Calculated properties

Hf3Fe2Ni in P4/mmm / LAK (remark: doubtful: it includes the strain energy of another functional's geometry) / energy of formation 0.0 eV per atom
Mn₂LiGe in Fm-3m, cubic / r2SCAN / largest atomic moment 3.69 μB / magnetisation 0.00 T / size of the spin polarisation at Fermi level 0.00 % / lead of parallel spins over the best other order -113 meV per magnetic atom
CsSmCdSe3 in Cmcm / r2SCAN+rVV10 / rms displacement at 298 K (Cd, a) 0.113 Å / rms displacement at 298 K (Cd, b) 0.143 Å / rms displacement at 298 K (Cd, c) 0.105 Å / rms displacement at 298 K (Se, a) 0.105 Å / rms displacement at 298 K (Se, b) 0.118 Å / rms displacement at 298 K (Se, c) 0.108 Å
rhombohedral AgScO₂(0001)/cubic Si(100) heterointerface, lattice match 4 / r2SCAN+rVV10 with HSE06 band edges / valence offset (film less substrate) -0.922 eV / conduction offset (film less substrate) 1.48 eV
Ni₂P₃O₁₀ in P2₁/m, monoclinic / r2SCAN+U / elastic constant (C11) 161 GPa / elastic constant (C12) 62.0 GPa / elastic constant (C13) 61.9 GPa / elastic constant (C22) 176 GPa / elastic constant (C23) 50.8 GPa / elastic constant (C33) 260 GPa
Mg₃Sr₄ in Cmmm, orthorhombic / r2SCAN+rVV10 / density of states within about 0.4 eV of the Fermi level 1.020 states/eV per atom
MoGeSi in P4/mmm, tetragonal, (110) slab, thickness t = 6.9 Å / HSE06 / work function 4.2 eV
Zn₂PtBa₂ in C2/m, monoclinic, (20-1) slab, Zn-terminated, with Ba beneath / r2SCAN / surface energy 0.4 J/m²